Calculated properties

DFT (r2SCAN) gives a dilute Al solute in ScAu (space group Pm-3m) (remark: it replaces Au; with a chemical potential of -1.28 eV for the replaced atom) a solution energy referenced to the solute's elemental chemical potential of -0.79 eV. DFT (r2SCAN) gives a dilute As dopant in Al3Fe2Si3 (space group P2_1/c, no. 14) (remark: it replaces Si; with a chemical potential of 0.0 eV for the replaced atom) a solution energy referenced to the solute's elemental chemical potential of 0.29 eV. r2SCAN+rVV10 predicts that a dilute Sr dopant in EuTlS2 (space group R-3m, no. 166) (remark: it replaces Tl; with a chemical potential of -0.63 eV for the replaced atom) has a solution energy referenced to the solute's elemental chemical potential of -5.28 eV. DFT (r2SCAN) gives dilute B_{Ge} in Hf5Ge3 (space group P6_3/mcm, no. 193) (remark: with a chemical potential of -1.13 eV for the replaced atom) a solution energy referenced to the solute's elemental chemical potential of 0.27 eV.